PBEsol+D3 gives ilmenite-type KSbO<sub>3</sub> a unit cell volume (hexagonal axes, 30 atoms) of 467.9 Å³ and a volume per atom of 15.60 Å³.